DFT results

Ta3VW2C3 (P3m1, trigonal) | optB86b-vdW | unit cell volume 116.0 Å³ | number of formula units Z 1
RbBrF2 (P63/mmc, hexagonal) | r2SCAN meta-GGA | unit cell volume (8 atoms) 216.2 Å³ | volume per atom 27.02 Å³